Calculated properties

Compound, Symmetry, Method, Remark, Result, measured
SnV3Br8, "R-3m, #166", r2SCAN+U+rVV10, -, energy above the convex hull 47 meV/atom; mass per unit volume 4.49 g/cm^3; formation energy with SOC -1.062 eV atom⁻¹, -
RbCuFe(PO4)2, "P21/c, #14", r2SCAN+U, -, energy above the convex hull 0.0 meV/atom; mass per unit volume 3.95 g/cm^3, -
Ga2SnI8, C2/m, r2SCAN+rVV10, -, energy above the convex hull 17 meV/atom; cohesive energy 2.45 eV atom⁻¹; mass per unit volume 4.42 g/cm^3; formation energy with SOC -0.514 eV atom⁻¹, -
Ba2PrNbO6, "R-3, #148", r2SCAN, 4f levels left out, energy above the convex hull 0.0 meV/atom; mass per unit volume 6.25 g/cm^3, Ba2PrNbO6 (Fm-3m): density = 6.462 g/cm³